Calculated properties

At the G0W0@r²SCAN (with r²SCAN's spin-orbit coupling added) level, BaGa₂SiS₆ in No. 1 shows a computed least direct gap by G0W0 with spin-orbit coupling of 4.48 eV and a computed excess of the least direct gap over the band gap by G0W0 with spin-orbit coupling of 0.15 eV.